Task: estimate the r2SCAN+rVV10 result for K2SiN2 in Ibam.
Answer: density ρ 2.77 g/cm^3, decomposition energy (negative if stable) -4 meV/atom and atomization energy per atom 4.01 eV/atom

Q: What does r²SCAN give for Pt3PdCo10V2 in Pmm2, no. 25?
A: The density ρ is 11.76 g/cm^3, the atomization energy per atom is 5.03 eV/atom and the DOS at the Fermi level is 0.46 per eV per atom.

Q: What does r²SCAN give for Ga3VO7 in R3m?
A: The density ρ is 4.73 g/cm^3, the decomposition energy (negative if stable) is 22 meV/atom and the atomization energy per atom is 5.21 eV/atom.

Q: What does r2SCAN+U give for BaMo2O4 in P-1?
A: The density ρ is 6.00 g/cm^3 and the decomposition energy (negative if stable) is 42 meV/atom.